Task: estimate the GFN1-xTB (tight binding) result for In5AlN6 [P-4m2, #115].
Answer: volume of the unit cell 196.9 Å³ and number of atoms in the cell 12

Q: What does HSE06 hybrid DFT give for Si3GeC2 [Cmc21, #36]?
A: The volume of the unit cell (24 atoms) is 314.4 Å³.

Task: estimate the DFT (PBEsol) result for MgBeZn2Se4 [I-42m, #121].
Answer: volume of the unit cell (16 atoms) 347.9 Å³ and volume per atom 21.74 Å³

Q: What does DFT (PBEsol) give for V2NiPd5 [I4/mmm, #139]?
A: The volume of the unit cell is 218.4 Å³, the number of atoms in the cell is 16 and the volume per atom is 13.65 Å³.

Task: estimate the DFT (PBEsol) result for Sr2CdBiSb [Cmc21, #36].
Answer: volume of the unit cell 664.2 Å³ and number of formula units Z 4

Task: estimate the r2SCAN meta-GGA result for CuMnSe2 [P-42m, #111].
Answer: volume of the unit cell (8 atoms) 179.4 Å³

Q: What does r2SCAN meta-GGA give for Be2AsN3 [Cmc21]?
A: The volume of the unit cell (Z = 4) is 207.1 Å³.

Q: What does EAM (force field) give for Ti2TaAl3 [Pmmm, #47] (remark: doubtful: it relaxed to a cell whose proportions differ from the given one's by over 8%)?
A: The volume of the unit cell (6 atoms) is 105.8 Å³ and the volume per atom is 17.63 Å³.

Q: What does r2SCAN meta-GGA give for Cu2SiTe3 [I-4m2, #119]?
A: The volume of the unit cell is 315.5 Å³ and the number of atoms in the cell is 12.

Task: estimate the r2SCAN+U result for CrHfF6 [I4/mmm, #139].
Answer: volume of the unit cell (Z = 2) 276.6 Å³

Q: What does SevenNet-0 (machine-learned potential) give for Sr4Hf3ZrO12 [P4/m, #83]?
A: The volume of the unit cell is 280.8 Å³ and the number of atoms in the cell is 20.

Task: estimate the PET-MAD-S 1.6 (machine-learned potential) result for Hf4AlC2Se [P-6m2, #187].
Answer: volume of the unit cell (Z = 1) 128.7 Å³